First-principles data

At the DFT (r2SCAN) level, trigonal Nb3C2N in P-3m1 shows a magnetic moment of 0.00 μB per formula unit.

At the r²SCAN+rVV10 level, Te4Se5 in C2 shows a magnetic moment of 0.00 μB per formula unit.

According to DFT (r2SCAN), cubic CuNi3O4 (copper nickel oxide) in Pm-3m has a magnetic moment of 0.00 μB per formula unit.

According to DFT (r2SCAN), Y8RuZn2 in C2/m has a magnetic moment of 0.9 μB per formula unit.

At the DFT (PBEsol) level, perovskite SrIrO3 shows a magnetic moment of 0.00 μB per formula unit.

According to PBE+U, cubic Be3Mn4Si3O12S in P-43n (remark: in its own antiferromagnetic order) has a magnetic moment of 0.00 μB per formula unit.

At the DFT (PBE) level, Li3Y3FeSb2 in P-62m shows a magnetic moment of 0.00 μB per formula unit.

According to DFT (r2SCAN), tetragonal CrPt4PdP (chromium platinum palladium phosphide) in P4/mmm (remark: another spin order may be lower) has a magnetic moment of 3.45 μB per formula unit.

According to DFT (PBEsol), tetragonal intermetallic MnFeCo3Pt3 in P4mm (remark: another spin order may be lower) has a magnetic moment of 11.25 μB per formula unit.

At the r²SCAN+rVV10 level, orthorhombic CsNa2BSe3 in Pmmn shows a magnetic moment of 0.00 μB per formula unit.

At the DFT (PBEsol) level, Zr3Co3Ge2Si in P-6 shows a magnetic moment of 0.46 μB per formula unit.

At the WC level, CoPtPd2 in I-4m2 (remark: another spin order may be lower) shows a magnetic moment of 2.89 μB per formula unit.

According to DFT (r2SCAN), monoclinic BaCd3Al2Si2O10F2 in C2 has a magnetic moment of 0.00 μB per formula unit.

According to hybrid DFT (HSE06), orthorhombic LaAg2AlS4 (lanthanum silver aluminum sulfide) in I222 has a magnetic moment of 0.00 μB per formula unit.

According to DFT (LDA), monoclinic molybdenum sesquisulfide in P21/m has a magnetic moment of 0.00 μB per formula unit.

At the DFT (r2SCAN) level, MgIrP in Pmc21 shows a magnetic moment of 0.00 μB per formula unit.

According to DFT (r2SCAN), rhombohedral Ti3NbMoC5 (titanium niobium molybdenum carbide) in R3m has a magnetic moment of 0.00 μB per formula unit.

At the DFT (PBEsol) level, Co4SiGe in Pmc21 (remark: another spin order may be lower) shows a magnetic moment of 1.12 μB per formula unit.

At the DFT (PBE) level, CsTe2O6 in R-3m shows a magnetic moment of 0.00 μB per formula unit.

At the DFT (r2SCAN) level, tetragonal CsRb3Cr2F12 (cesium rubidium chromium fluoride) in P-4m2 (remark: another spin order may be lower) shows a magnetic moment of 4.01 μB per formula unit.

According to DFT (PBEsol), orthorhombic intermetallic Fe2CoPt in Pmmm (remark: another spin order may be lower) has a magnetic moment of 7.18 μB per formula unit.

At the r²SCAN+rVV10 level, hexagonal zirconium diiodide in P63/mmc shows a magnetic moment of 0.00 μB per formula unit.

According to DFT (r2SCAN), orthorhombic Ba2Ta2O7 (barium tantalum oxide) in Cmcm has a magnetic moment of 0.00 μB per formula unit.

At the r²SCAN+rVV10 level, rhombohedral Ca2ThN2 (calcium thorium nitride) in R-3m shows a magnetic moment of 0.00 μB per formula unit.